Cs2F6NaTl [Fm-3m], conduction electrons / r2SCAN+SOC / maximum PF/τ at 300 K 3.5 ×10¹⁰ W/(m K² s) / maximum PF/τ at 600 K 9.1 ×10¹⁰ W/(m K² s) / maximum PF/τ at 900 K 15 ×10¹⁰ W/(m K² s)